Pm-3m SrMnO₃ (110)/F-43m AlSb (110) interface by r²SCAN+rVV10 -> work of separation W_sep 2.10 J m⁻², shortest nearest-neighbor distance across the interface 1.72 Å, interfacial dipole energy 0.67 eV
P-3m1 CaO₂H₂ (0001)/Fd-3m ZnGa₂O₄ (111) interface by r²SCAN+rVV10 -> work of separation W_sep 1.66 J m⁻², shortest nearest-neighbor distance across the interface 0.986 Å, interfacial dipole energy -1.32 eV
R3c BiAlO₃ (11-20)/F-43m GaP (110) interface by r²SCAN+rVV10 -> work of separation W_sep 1.70 J m⁻², shortest nearest-neighbor distance across the interface 1.86 Å, interfacial dipole energy -0.162 eV
I4₁/amd In₂S₃ (001)/F-43m GaAs (100) interface by r²SCAN+rVV10 -> work of separation W_sep 1.31 J m⁻², shortest nearest-neighbor distance across the interface 2.29 Å, interfacial dipole energy 1.13 eV
Ir(001) on WO3(001) (monoclinic tungsten trioxide structure) by r²SCAN+rVV10 (remark: this method failed a lab check: a work of adhesion's change between two substrates) -> work of separation W_sep 0.86 J m⁻², work of adhesion (capped at twice the metal surface energy) 0.86 J m⁻², Young's contact angle 139 deg
Immm CsS(101) on F-43m CdSe(110), fit 2 by r²SCAN+rVV10 -> work of separation W_sep 0.169 J m⁻², shortest nearest-neighbor distance across the interface 3.62 Å, interfacial dipole energy -1.94 eV
Im-3m Na (110)/Pm-3m NiAl (110) interface by r²SCAN+rVV10 -> work of separation W_sep 1.35 J m⁻², shortest nearest-neighbor distance across the interface 2.69 Å, contact potential -1.87 eV
Pm-3m LaMg (100)/P6/mmm MgB₂ (10-11) interface by r²SCAN+rVV10 -> work of separation W_sep 2.17 J m⁻², shortest nearest-neighbor distance across the interface 2.56 Å, contact potential -1.09 eV
P-3m1 NiTe₂ (0001)/P6₃/mmc WSe₂ (0001) interface by r²SCAN+rVV10 (remark: this method failed a lab check: work of separation) -> work of separation W_sep 0.32 J m⁻²
Fm-3m Ca (111)/C2/m Ni₃Sn₄ (20-1) interface by r²SCAN+rVV10 -> work of separation W_sep 2.30 J m⁻², shortest nearest-neighbor distance across the interface 2.69 Å, contact potential -1.40 eV
Fd-3m LaRu2(110) on Fd-3m Si(110), fit 2 by r²SCAN+rVV10 (remark: this method failed a lab check: work of separation) -> work of separation W_sep 3.98 J m⁻²
I4/mmm RbAgO (110)/Fd-3m Si (110) interface by r²SCAN+rVV10 -> work of separation W_sep 0.861 J m⁻², shortest nearest-neighbor distance across the interface 1.62 Å, interfacial dipole energy -2.80 eV
P3121 IrGe4(0001) on P21/m V2O5(001) by r²SCAN+rVV10 (remark: this method failed a lab check: work of separation) -> work of separation W_sep 1.13 J m⁻²
F-43m CdSe (110)/P2₁3 FeSi (110) interface by r²SCAN+rVV10 -> work of separation W_sep 1.53 J m⁻², shortest nearest-neighbor distance across the interface 2.43 Å, interfacial dipole energy -0.880 eV
I4₁/amd Mo₂N (001)/P6₃/mcm Y₅Ge₃ (10-10) interface by r²SCAN+rVV10 -> work of separation W_sep 2.85 J m⁻², shortest nearest-neighbor distance across the interface 2.38 Å, contact potential -0.49 eV
Pnma SrCO₃ (100)/P-3m1 HfSe₂ (0001) interface by r²SCAN+rVV10 -> work of separation W_sep 0.25 J m⁻², shortest nearest-neighbor distance across the interface 2.97 Å, interfacial dipole energy 0.12 eV